Compound	Space group	Method	Remark	Computed VBM–CBM gap [eV]
HoSI	Pmmn	DFT-HSE06	4f levels left out	3.35
double perovskite Ba$_2$YSbO$_6$	-	DFT-HSE06	-	5.83